Calculated properties

compound, symmetry, system, functional, remark, result
LaIrPdGa2, P4/nmm, -, r²SCAN, elastically unstable, volumetric mass density 9.94 g/cc
Y3C, R-3m, "(11-20) face, 8.9 Å film", HSE, -, WF 2.90 eV
NiAu2Bi4, R-3m, -, r2SCAN+rVV10, -, "number of 6p electrons per bismuth atom in filled states 3.2; bismuth 6p band centre (filled states only, Fermi level at zero) -3.17 eV"
C14 Ti2Ni3Si, -, -, r²SCAN, -, formation energy -0.64 eV/atom
Na2BO2(OH), Pnma, at 300 K, r²SCAN, -, size of cubic forces relative to harmonic forces in per cent for classical thermal motion 15
CsGaSb2, C2/c, -, r2SCAN+rVV10, -, valence-band separation Ev1 − Ev2 0.08 eV
Hf2MoO4(PO4)2, Pbcn, -, HSE, -, computed band gap Eg 4.79 eV
Cu3NbS4(110)/InSb(110), -, -, r2SCAN+rVV10 with HSE06 band edges, -, valence band offset of the film with respect to the substrate -1.11 eV; conduction band offset of the film with respect to the substrate 1.38 eV
CuAuS4, P21/m, -, r²SCAN, -, formation energy -0.10 eV/atom
HfNiCuSi2, I-4m2, -, SevenNet-0 (machine-learned potential), -, stiffness matrix element C44 45.62 GPa; Poisson's ratio (Hill) 0.390; longitudinal acoustic velocity (polycrystalline average) 4.915 km/s; isotropic aggregate VS 2.086 km/s; Debye temperature from elastic constants 291.6 K
CO2, Cmce, -, rVV10, -, formation energy -1.44 eV/atom
tetragonal PbTiO3(210) deposited on cubic GeTe(100), -, -, r2SCAN+rVV10, -, work of separation per unit area 0.85 J/m²; d_min (film–substrate) 1.86 Å; interface dipole barrier -0.92 eV
Tl2NpTe2O8, P-1, -, r2SCAN+U, -, net magnetization 0.00 Bohr magnetons per atom
Mn(SO4)2·2H2O, P-1, -, r2SCAN+U+rVV10, -, mean atomic volume 9.8 Å³ per atom
La3Ag2Ga7, R-3m, -, r²SCAN, -, ε2^inter(3 eV) 17; ε2^inter(5 eV) 6.9
BaAlSi5O2N7, P1, -, r²SCAN, -, barium electric field gradient (Vzz) -5.65 ×10²¹ V/m²; electric field gradient asymmetry η at the barium nucleus 0.05; unsigned quadrupole coupling constant (QCC) of Ba 32.3 MHz; highest Ba NQR frequency 16.1 MHz; aluminum electric field gradient (Vzz) 0.57 ×10²¹ V/m²; electric field gradient asymmetry η at the aluminum nucleus 0.86